First-principles data

BEEF-vdW gives Ga<sub>5</sub>AlN<sub>3</sub>As<sub>3</sub> (P31m, #157) a volume of the unit cell (Z = 1) of 208.8 Å³.
optPBE-vdW predicts that Pd<sub>2</sub>AuCu<sub>3</sub> (P4/mmm, #123) has a volume of the unit cell (Z = 1) of 85.81 Å³.
PBEsol predicts that LiH3N3C3O3Cl (R3m) has a volume of the unit cell (hexagonal axes) of 491.9 Å³, a number of formula units Z of 3 and a volume per atom of 11.71 Å³.
HSE06 predicts that SrIn<sub>2</sub>SnO<sub>6</sub> (R-3, #148) has a volume of the unit cell (hexagonal axes) of 467.3 Å³ and a number of atoms in the cell of 30.